## Na2CoNiO4 [Pc]
PBE+U results
remark: another spin order may be lower
total spin moment: 7.00 μB per formula unit

## Pd-Ni compound PdNi [C2/m]
DFT (PBEsol) results
total spin moment: 1.06 μB per formula unit

## TaPt2B [Pnma]
r2SCAN meta-GGA results
total spin moment: 0.00 μB per formula unit

## magnesium tungstate [C2/m]
r2SCAN+U results
total spin moment: 0.00 μB per formula unit

## Ti-Nb-Ru compound Ti2NbRu [P4/nmm]
DFT (PBEsol) results
total spin moment: 0.00 μB per formula unit

## samarium metaborate [C2/c]
PBE0 results
remark: 4f moments left out
total spin moment: 0.00 μB per formula unit

## Sr2ScCrAsO3 [P4/nmm]
r2SCAN meta-GGA results
total spin moment: 0.00 μB per formula unit

## ZnSnSiO5 [Pnnm]
r2SCAN+rVV10 results
total spin moment: 0.00 μB per formula unit